Compound & Symmetry & Functional & Magnitude of the spin contribution to the nickel magnetic moment in the presence of SOC [μB] & Magnitude of the spin contribution to the plutonium magnetic moment in the presence of SOC [μB] \\
\hline
PbNiPuO$_{6}$ & P$\bar{3}$1c, #163 & r2SCAN+U & 1.66 & 2.00 \\